Crystal, Symmetry, System, Theory, Remark, Result
tetragonal CuKNa4O2Te, P4/mmm, -, DFT-r2SCAN, -, mean atomic volume 22 Å^3/atom
monoclinic H4O4P2Sr, C2/c, T/K = 300, r²SCAN+rVV10, -, third-order anharmonic force in classically sampled thermal configurations as a percent of the harmonic force 16
"ScSi/Si(001) interface, with Y segregation", -, -, DFT-r2SCAN, -, interfacial energy 0.59 J/m²
tetragonal Al4Mo, I4/m, -, SevenNet-0 (machine-learned potential), doubtful: it relaxed to a cell whose proportions differ from the given one's by over 8%, lowest optical phonon frequency at Γ (imaginary shown as negative) 106.9 cm^-1